Computed values

formula  symmetry  case  theory  remark  result
chalcopyrite CuBSe2  -  -4.5% biaxial strain in the (100) plane, other dimensions held  PET-OMat-S (machine-learned potential)  -  lowest zone-center optical phonon frequency (negative if imaginary) 47.01 1/cm
orthorhombic SrBa2O3  Immm  K_Ba, in the growth that favours it most  r2SCAN with HSE06 band edges  further charges may be stable  formation energy at the VBM for charge state -1 1.03 eV
tetragonal Ag2BaSe2  I4/mmm  -  r2SCAN  without LO-TO splitting  ω_max(Γ) 165 1/cm
monoclinic Cu3KP3O8F6  C2/c  -  r2SCAN  -  m*h,∥c 2.8 mₑ